Calculated properties

At the DFT-r2SCAN level, HgPt8BaSi8 in P4/m, #83 shows a magnetic moment of 0.00 μB per atom.